We ran r2SCAN meta-GGA on BaMg4Sn8 (I4/mmm, no. 139) and found that its density of states at the Fermi level is 0.49 per eV per atom.

When Ra2GdMoO6 (I4/mmm, no. 139) is calculated with r2SCAN+U, the magnetization M is 0.00 μ_B/atom.

When Bi5Se8 (F-43m) is calculated with r2SCAN+rVV10, the reflectance at 450 nm is 45 %, the reflectance at 550 nm is 37 %, the reflectance at 633 nm is 36 % and the reflectance at 650 nm is 35 %.

When LiSr2(CN2)I3 (Fd-3m, no. 227) (300 K) is calculated with r2SCAN meta-GGA, the median mean free path of heat carriers is 9.6 nm, the median vg of heat-carrying phonons is 1.7 km s⁻¹ and the median phonon lifetime (heat-carrying modes) is 5.2 ps.

When manganese metatitanate (Cmcm, no. 63) is calculated with r2SCAN+U, the effective electron mass in the c direction is 1.3 m0 and the electron effective mass along the a axis is 1.3 m0.

When the (111) surface of sulvanite Cu3VS4 (P-43m) (ending in 3 Cu over S, from the bulk band edges) is calculated with HSE06 hybrid DFT, the surface ionisation energy is 6.76 eV.

We ran r2SCAN+rVV10 on Rb3NpPu3S8 (R-3m) and found that its in-plane (ab) hole effective mass is 1.9 m0.

When the Ag_i defect in TiTa(PO4)3 (R-3, no. 148) is calculated with r2SCAN meta-GGA, the change in cell volume induced by one extra silver atom is 7.5 Å³ and the change in total cell magnetisation on addition of one silver atom is 1 μB.

We ran r2SCAN meta-GGA on amorphous Si84Ba16 oxide (remark: a learned potential made the glass) and found that its static k value is 5.787.

We ran r2SCAN meta-GGA on Rb2SF4Br2 (I4/mmm, no. 139) and found that its cell volume per atom is 24.9 Å³ per atom.

We ran DFT-LDA on VZnCd2 (P4/mmm, no. 123) and found that its mean density of states in a window of roughly ±0.4 eV centred on EF is 0.695 states/eV per atom.

When Cs2AlF5 (P4/mmm) is calculated with DFT (PBEsol), the hole conductivity effective mass (directional harmonic mean) is 3.839 m0, the Voigt–Reuss–Hill shear modulus is 16.33 GPa, the E_VRH is 41.14 GPa, the elastic stiffness c11 is 49.97 GPa and the elastic stiffness c12 is 6.12 GPa.

We ran r2SCAN+U and HSE06 on hexagonal perovskite rubidium nickel trichloride and found that its frequency of the strongest IR mode is 194 1/cm, its intensity of the strongest IR band is 214 km/mol, its sum of IR intensities is 509 km/mol and its highest polar LO phonon frequency is 281 1/cm.

We ran HSE06 with spin-orbit coupling where it matters, at 300 K on NiAs-type beryllium selenide and found that its HSE06 hole DOS mass is 1.14 m0.

When RbDy(SeO4)2 (P-3) is calculated with r2SCAN meta-GGA, the Rb 4p orbital occupancy per atom is 6.0, the centroid of the occupied Rb 4p PDOS (E_VBM = 0) is -7.78 eV, the Dy 5d orbital occupancy per atom is 1.2, the centroid of the occupied Dy 5d PDOS (E_VBM = 0) is -3.13 eV, the Se 4p orbital occupancy per atom is 1.4 and the centroid of the occupied Se 4p PDOS (E_VBM = 0) is -5.04 eV.

We ran DFT (PBEsol) on Ag2HgPbS2Se2 (Fmm2, no. 42) (remark: without LO-TO splitting) and found that its highest-frequency Γ mode without LO–TO splitting is 264 1/cm.

We ran r2SCAN+rVV10 on ordered FrBr0.5Cl0.5 (R-3m, no. 166) and found that its calculated direct gap Eg^dir is 4.54 eV, its calculated Eg (with SOC) is 4.28 eV and its calculated minimum direct band gap with spin-orbit coupling is 4.36 eV.

When the Cr_Li defect in Li4InAsO6 (C2, no. 5) (under growth conditions most conducive to the defect, on the 2a site at (0, 0.67, 0)) is calculated with r2SCAN with HSE06 band edges, the formation energy in the +5 charge state with the Fermi level at the valence band maximum is -6.04 eV, the formation energy in the +4 charge state with the Fermi level at the valence band maximum is -6.11 eV, the formation energy in the +3 charge state with the Fermi level at the valence band maximum is -5.38 eV, the formation energy in the +2 charge state with the Fermi level at the valence band maximum is -4.23 eV, the formation energy in the +1 charge state with the Fermi level at the valence band maximum is -0.92 eV and the formation energy in the 0 charge state with the Fermi level at the valence band maximum is 2.53 eV.

When KPbInBr6 (P-31c, no. 163) is calculated with r2SCAN + spin-orbit coupling, the valence-band spin splitting is 0.00 meV, the α (VB spin splitting) is 0.00 eV Å, the spin-orbit-induced spin splitting in the conduction band is 0.00 meV and the k-linear conduction-band spin-splitting coefficient is 0.00 eV Å.

We ran r2SCAN meta-GGA on LaPdGa4 (Cmcm, no. 63) and found that its interband ε2 at 0.5 eV is 89, its interband ε2 at 0.75 eV is 64, its interband ε2 at 1 eV is 46, its interband ε2 at 1.25 eV is 42, its interband ε2 at 1.5 eV is 36 and its interband ε2 at 2 eV is 25.

When the (210) surface of rock-salt MgS (Fm-3m) (ending in half a plane of MgS over MgS, from the bulk band edges) is calculated with HSE06 hybrid DFT, the surface ionisation energy is 6.06 eV.

We ran r2SCAN meta-GGA on Ba6Ag5Sn (Immm, no. 71) and found that its cell volume per atom is 34.9 Å³ per atom.

When the V_Nb× defect in BaNb7O9 (P4/mmm, no. 123) (Wyck. 1d, frac. coords [0.5, 0.5, 0.5], Nb-rich regime) is calculated with r2SCAN meta-GGA, the defect formation energy (no ionic relaxation) is 2.36 eV and the change in net magnetisation is 0.0 μB.

When the (1 1 0) surface plane of cubic perovskite lanthanum aluminium oxide (outermost layer half a plane of O, subsurface LaAlO, from the bulk band edges) is calculated with r2SCAN meta-GGA, the surface electron affinity is 2.66 eV.

We ran r2SCAN+rVV10 on Sc2Ge2Te5 (Cm, no. 8) and found that its calculated energy band gap is 0.16 eV.

We ran r2SCAN meta-GGA on YRu2Ge2 (I4/mmm, no. 139) and found that its phonon energy at 50% accumulation of the 77 K electrical resistivity is 13 meV.

When the (1 0 1) surface plane of Ba10Bi4O3 (I4/mmm, no. 139) (outermost layer BaO, subsurface Ba, BaO and Ba and, on the other side, outermost layer Ba, subsurface Bi) is calculated with r2SCAN+rVV10, the surface energy averaged over both terminations is 0.52 J/m2 and the average tensile surface stress (τ11 + τ22)/2 is 0.8 N/m.

We ran r2SCAN meta-GGA on the (11-20) surface plane of ordered Cd0.75Hg0.25S0.5Te0.5 (P3m1, no. 156) (thickness t = 10.9 Å) and found that its surface electron affinity is 4.08 eV.

When In2Te3 (Imm2) (at 300 K) is calculated with r2SCAN+rVV10, the phonon frequency below which 50% of the heat is carried for a grain size of 100 nm is 35 1/cm and the phonon frequency below which 90% of the heat is carried for a grain size of 100 nm is 62 1/cm.

When Y8NiTe4Se3 (R-3m) is calculated with r2SCAN+rVV10, the density of states at the Fermi level is 0.35 per eV per atom.

When Ibam SiSe2(010) covered by R-3m Y2C(0001) is calculated with r2SCAN+rVV10 (remark: this method failed a lab check: work of separation), the work of separation W_sep is 2.41 J/m2.

We ran PBEsol+DMFT on the (11-20) surface plane of CrAlF6 (R-3, no. 148) (thickness t = 5.0 Å) and found that its maximum PM-phase persistent d-shell moment is 2.926 μB and its largest instantaneous d-electron local moment is 3.006 μB.